r²SCAN run on tetragonal rhodium dioxide (RhO2) (P42/mnm, No. 136) finished: zero point swelling = 0.74 % of volume, volume at 300 K = 10.49 Å³/atom, density at 300 K = 7.12 g/cm³, static bulk modulus = 250 GPa, bulk modulus at 0 K = 244 GPa, bulk modulus at 300 K = 242 GPa [experimental value: density 7.2 g/cm³]